{"formula": "Y2ZrIr3", "sg": "P-3m1", "xc": "GGA-PBEsol", "volume of the conventional unit cell (Z = 1) [Å³]": 112.6}
{"formula": "Hg2Zn5Te7", "sg": "I-4m2", "xc": "r²SCAN", "conventional cell volume (Z = 2) [Å³]": 852.3, "volume per atom [Å³]": 30.44}
{"formula": "Cu6BiSn", "sg": "P-6m2", "xc": "HSE", "unit cell volume (8 atoms) [Å³]": 122.3}
{"formula": "GdRhIn5", "sg": "P4/mmm", "xc": "GGA-PBEsol", "cell volume V [Å³]": 156.8, "number of atoms in the cell": 7, "volume per atom [Å³]": 22.39}